Computed values

tetragonal NiCoYB<sub>2</sub> (I-4m2) by r2SCAN -> total magnetic moment per formula unit 0.00 μB
tetragonal IrCeSiH (P4/nmm) by r2SCAN -> magnetic moment 0.00 μB/formula unit